## Ti2TaOs in P4/mmm
MACE-MPA-0 (machine-learned potential) results
lowest Γ-point phonon frequency excluding acoustic modes (imaginary reported as negative): 111.9 cm⁻¹

## ordered Mg0.5Zn0.5S0.75Te0.25 in P3m1, pressure: 6 GPa
HSE results
lowest Γ-point phonon frequency excluding acoustic modes (imaginary reported as negative): 30.07 cm⁻¹

## CaMgGe in P63mc
GGA-PBEsol results
lowest Γ-point phonon frequency excluding acoustic modes (imaginary reported as negative): 108.0 cm⁻¹

## Ca2AsPS6 in R3, +1% biaxial strain in the (0001) plane, other dimensions held
HSE06+D3 results
lowest Γ-point phonon frequency excluding acoustic modes (imaginary reported as negative): 34.86 cm⁻¹

## NiPt4Al5 in P4/mmm
GGA-PBEsol results
lowest Γ-point phonon frequency excluding acoustic modes (imaginary reported as negative): 46.72 cm⁻¹

## W2IrNi in Pmm2
GGA-PBEsol results
remark: doubtful: differences from other cells or methods may come from unequal k-meshes, smearings or other settings
lowest Γ-point phonon frequency excluding acoustic modes (imaginary reported as negative): 94.51 cm⁻¹

## BaLaAgS3 in Cmcm
r²SCAN results
lowest Γ-point phonon frequency excluding acoustic modes (imaginary reported as negative): 48.24 cm⁻¹

## Sb4O2S2TeSe in Cm, +2% uniaxial strain along [010], other dimensions held
PET-OMat-S+D3(BJ) (machine-learned potential) results
lowest Γ-point phonon frequency excluding acoustic modes (imaginary reported as negative): 31.06 cm⁻¹

## KMnS2 in I-4m2
GGA-PBEsol results
remark: not the ground state
lowest Γ-point phonon frequency excluding acoustic modes (imaginary reported as negative): 107.3 cm⁻¹

## LaMnCo2 in R-3m
r²SCAN results
lowest Γ-point phonon frequency excluding acoustic modes (imaginary reported as negative): -119.2 cm⁻¹

## Ca2Sn3Al in Cm
GGA-PBEsol results
lowest Γ-point phonon frequency excluding acoustic modes (imaginary reported as negative): 60.43 cm⁻¹

## NiRu3Cu8 in P-3m1
PET-OMat-S (machine-learned potential) results
lowest Γ-point phonon frequency excluding acoustic modes (imaginary reported as negative): 88.52 cm⁻¹

## ordered Cd0.75Hg0.25S in P3m1
r²SCAN results
lowest Γ-point phonon frequency excluding acoustic modes (imaginary reported as negative): 24.88 cm⁻¹
Tr(κ_L)/3 at room temperature: 3.001 W m-1 K-1
basal-plane (⊥ c) lattice thermal conductivity at room temperature: 3.596 W m-1 K-1
κ_L,c(300 K): 1.813 W m-1 K-1
mean κ_lat of the monoisotopic crystal at room temperature: 3.077 W m-1 K-1

## RbAlF4 in P4/mmm
r²SCAN results
lowest Γ-point phonon frequency excluding acoustic modes (imaginary reported as negative): 82.30 cm⁻¹

## FeB-type TiSi in Pnma
LDA results
lowest Γ-point phonon frequency excluding acoustic modes (imaginary reported as negative): 173.1 cm⁻¹

## SrBi2O4 in C2/m, biaxially strained by +1.5% in the (100) plane, cell otherwise fixed
r2SCAN+D3(BJ) results
lowest Γ-point phonon frequency excluding acoustic modes (imaginary reported as negative): 34.16 cm⁻¹